[r²SCAN+rVV10] BaSbAs2 (space group C2/m, #12): magnetic moment per formula unit = 0.00 μB
[r²SCAN] V2Mo2O11 (space group Cc): magnetic moment per formula unit = 0.00 μB
[WC] Ba2MoWO6 (space group Fm-3m, #225): magnetic moment per formula unit = 1.40 μB
[r²SCAN] ScCrC2 (space group Pnma, #62) (remark: the magnetic order is undecided): magnetic moment per formula unit = 0.30 μB
[r²SCAN+U] LaAgRuO4 (space group Pmc2_1, #26): magnetic moment per formula unit = 0.00 μB
[r²SCAN+rVV10] ArK2Te (space group Fm-3m, #225): magnetic moment per formula unit = 0.00 μB
[GGA-PBEsol] Lu2VCrO6 (space group P4/mmm, #123) (remark: another spin order may be lower): magnetic moment per formula unit = 4.18 μB
[r²SCAN+U] Sr2CoTcO5 (space group Pnma, #62): magnetic moment per formula unit = 0.00 μB